Crystal & Space group & Theory & Unit-cell volume [Å³] & Number of atoms in the cell & Volume per atom [Å³] \\
\hline
tetragonal Fe2Rh4InGa & P4/mmm, tetragonal & LDA & 108.0 & 8 & 13.50 \\